Simulation summary

| Crystal | Symmetry | Functional | ab-plane electron-phonon resistivity at 300 K [μΩ·cm] | c-axis ρ_e-ph at 300 K [μΩ·cm] | λ_e-ph | Electron mean free path λ (300 K) [nm] |
|---|---|---|---|---|---|---|
| NbTi₃C₄ | #166 | r2SCAN | 22.80 | 19.15 | 0.473 | 6.698 |